Calculated properties

At the HSE level, Cs2BiWO4(PO4) (Ibca) shows a calculated smallest direct gap of 5.48 eV, a calculated Eg (with SOC) of 4.66 eV and a calculated minimum vertical band gap in the presence of SOC of 4.73 eV.

According to r²SCAN, Ca2CmSbO6 (Pc) has an absolute local spin moment on curium including SOC of 6.20 Bohr magnetons and a total ms (with SOC) of 6.84 μB per formula unit.

At the r²SCAN level, CaPdAs (I41md) shows a palladium 4d occupation number per atom of 9.4, a palladium 4d band centre (filled states only, Fermi level at zero) of -3.25 eV, an arsenic 4s occupation number per atom of 1.7, an arsenic 4s band centre (filled states only, Fermi level at zero) of -11.19 eV, an arsenic 4p occupation number per atom of 4.2 and an arsenic 4p band centre (filled states only, Fermi level at zero) of -2.95 eV.

According to r2SCAN+rVV10 with HSE06 band edges, Ba2TiO4(10-1) grown on KCl(110) has a ΔEv (Ba2TiO4 relative to KCl) of 1.06 eV and a ΔEc (Ba2TiO4 relative to KCl) of 0.23 eV.

At the r²SCAN level, Ca3Y2Si3O12 (Ia-3d) shows a square root of the per-axis mean-square displacement (MSD) of Ca at 0 K of 0.049 Å, a square root of the per-axis mean-square displacement (MSD) of Y at 0 K of 0.035 Å, a square root of the per-axis mean-square displacement (MSD) of Si at 0 K of 0.040 Å and a square root of the per-axis mean-square displacement (MSD) of O at 0 K of 0.055 Å.

At the r2SCAN+U level, KPuVCl6 (P-31c) shows an absolute local spin moment on Pu including SOC of 4.56 Bohr magnetons and an absolute local spin moment on V including SOC of 2.51 Bohr magnetons.

According to r2SCAN with HSE06 band edges, Bi vacancy in BiZnO3 (R3) (site 3a at 0 0 0.28, in equilibrium with the phases into which the crystal would decompose) has a formation energy in the +3 charge state with the Fermi level at the valence band maximum of -3.52 eV.

At the r2SCAN+U level, the (11-1) surface of Ti2TaO6 (C2/m) shows a surface ionization potential (IP) of 4.54 eV.

At the r2SCAN+rVV10 level, KAgZrSe3 (P21/m) shows a convex hull distance ΔE_hull of 0.0 meV per atom, an atomisation energy per atom of 4.29 eV atom⁻¹ and a calculated density of 5.17 g/cm³.

According to r²SCAN, Mg3Pd4Ga2 (P-3m1) has a V/N of 15.4 Å3/atom.

At the r2SCAN+rVV10 level, SnS (P4/nmm) shows a convex hull distance ΔE_hull of 62 meV per atom, an atomisation energy per atom of 3.73 eV atom⁻¹, a calculated density of 4.90 g/cm³ and a DFT+SOC formation energy of -0.449 eV atom⁻¹. Experiment gives SnS (Pnma) a cohesive energy of 682 kJ/mol (heats of formation) and a formation enthalpy of -102 kJ/mol. Experiment gives SnS (orthorhombic, Pnma) a density of 5.22 g/cm³ (298 K).

At the r²SCAN level, HfZrRh2Sb2 (R3m) (at 300 K) shows a wavenumber below which vibrational modes carry 50% of the heat current of 73 cm⁻¹ and a wavenumber below which vibrational modes carry 90% of the heat current of 139 cm⁻¹.